First-principles data

crystal, symmetry, system, functional, remark, result
Li2AgSbSe4, I-4, 121Sb Mössbauer resonance, r2SCAN+rVV10, -, δ(Sb) relative to InSb 1.03 mm/s; electric quadrupole interaction parameter eQV_zz for antimony -0.51 mm/s; zz component of the Sb electric-field-gradient tensor in its principal axis system 1.16 ×10²¹ V/m²; Sb quadrupolar asymmetry parameter ηQ 0.00
C in place of Ge or Si at the interface of Si0.75Ge0.25 on Si(001), -, 0.42×10¹⁴ per cm², r2SCAN, the alloy is an ordered stand-in, segregation energy relative to bulk silicon -0.03 eV; impurity segregation energy (interface minus bulk Si0.75Ge0.25) -0.07 eV; change in the band discontinuities (Si0.75Ge0.25 minus silicon) 0.00 eV
Ba2Sc4Os2SnGe, P4/nmm, -, r2SCAN, -, compression modulus 57 GPa
Ce3ThO8, Pm-3m, -, r2SCAN, -, compression modulus 192 GPa
Ca (001) coating on rock salt-type KBr (001), -, -, r2SCAN+rVV10, -, interlayer distance at the interface 3.36 angstrom
Ru3NiAl4, Cmmm, uniaxial strain ∥ [001]: +1.6%, mBEEF, -, average DOS within approximately ±0.2 eV of the Fermi level 0.448 states/eV per atom
a-Si0.95Zr0.05ON0.67, -, -, r2SCAN+rVV10, a learned potential made the glass; the cells have voids, specific heat capacity in the harmonic approximation at 500 K 0.916 kJ/(kg K); specific heat capacity in the harmonic approximation at 600 K 0.980 kJ/(kg K)
KCeNiS3, Cmcm, -, r2SCAN with spin–orbit coupling, -, magnetization due to electron spin 0.08 T
CsTl4Br5, Immm, -, r2SCAN+rVV10 shifted to the HSE06 gap, -, "energy at which direct absorption first reaches 1 per micrometre 3.32 eV; computed E_onset − Eg 0.09 eV; energy at which direct absorption first reaches 10 per micrometre 3.96 eV; linear absorption coefficient (direct transitions, 589 nm) 0.00 per μm; η_max of an ideal 0.5 μm thick solar cell (direct transitions only) 2.1 %"
TlNpI6, C2/m, -, r2SCAN+rVV10, -, net magnetization 0.0 μB/atom
Hf8C2O, C2/m, -, r2SCAN, "metallic, and in good metals electrons carry most of the heat", Pugh's ratio B/G 1.80; longitudinal sound velocity 4.58 km s⁻¹; transverse wave speed cT 2.59 km s⁻¹; average elastic wave velocity vm 2.88 km s⁻¹; Debye temperature 331 K; minimum lattice contribution to the thermal conductivity 0.81 W/mK
CaLaAgF6, P3, CB electrons, r2SCAN with spin–orbit coupling, -, peak relaxation-time-normalized power factor at 300 K 3.5 ×10¹⁰ W/(m K² s); peak relaxation-time-normalized power factor at 600 K 9.3 ×10¹⁰ W/(m K² s); peak relaxation-time-normalized power factor at 900 K 16 ×10¹⁰ W/(m K² s)
CaCo2B2, Fddd, -, r2SCAN, -, magnitude of the Co quadrupole coupling constant 23.2 MHz; position of the highest-frequency peak in the cobalt NQR spectrum 4.78 MHz; zz component of the B electric-field-gradient tensor in its principal axis system 1.07 ×10²¹ V/m²; B quadrupolar asymmetry parameter ηQ 0.76; magnitude of the B quadrupole coupling constant 1.05 MHz; position of the highest-frequency peak in the boron NQR spectrum 0.574 MHz
Sc2In2P3F3, C2, -, PBEsol, -, formation energy -1.7 eV/atom
β-Rh2As, -, -, r2SCAN, -, n(Rh 4d) per atom summed over filled states 8.3; occupied Rh 4d band center relative to the Fermi level -2.61 eV; n(As 4s) per atom summed over filled states 1.5; occupied As 4s band center relative to the Fermi level -12.69 eV; n(As 4p) per atom summed over filled states 3.3; occupied As 4p band center relative to the Fermi level -5.38 eV
Rb2LiAlH6, Fm-3m, -, LAK, -, formation energy -0.4 eV/atom
Na3Er(PO4)2, C2/m, -, r2SCAN, -, formation energy -2.8 eV/atom
WMoTe2Se2, P-6m2, at T = 600 K, r2SCAN+rVV10, -, lattice thermal conductivity κL of an individual 100 nm crystallite along the a axis 10 W/mK; intragranular κ_lat along the b axis (grain size 100 nm) 10 W/mK; intragranular κ_lat along the c axis (grain size 100 nm) 0.40 W/mK
LaNi3Ir2, Cmmm, -, r2SCAN, -, Fermi-level DOS including spin-orbit effects 0.85 per eV per atom; E_coh with spin-orbit coupling 5.45 eV/atom
Ba4GeP4, P-43n, at T = 300 K, r2SCAN+rVV10, -, cubic-to-harmonic force ratio in percent at classical thermal displacements 20; percent of heat-carrying phonon scattering due to four-phonon processes 4; percent of lattice heat conduction due to interband phonon tunneling 13
Sc5Hf5Ge6, Amm2, -, r2SCAN, -, Fermi-level DOS including spin-orbit effects 0.40 per eV per atom
Y2C/H-terminated diamond (110) interface, -, -, r2SCAN, -, areal energy density of the interface 0.34 J m-2
GaAlBN3, Cc, -, r2SCAN, -, computed VBM–CBM gap 4.6 eV
I-42d CuBSe2(101) on R3m BaTiO3(11-20), -, -, r2SCAN+rVV10, -, ideal work of separation 0.95 J m-2; minimum atom–atom distance between film and substrate 1.34 angstrom; dipole potential step across the interface 1.92 eV